DFT results

1. orthorhombic K2MoO2(PO4) (Fmm2): HSE06 calculated lowest direct bandgap 3.08 eV
2. Rb2LiNp2S6 (C2/m): HSE06 calculated lowest direct bandgap 1.00 eV
3. triclinic CsMnP6O18 (P-1): HSE06 calculated lowest direct bandgap 2.18 eV
4. monoclinic RbTl2TcBr8 (P2/m): HSE06 calculated lowest direct bandgap 0.46 eV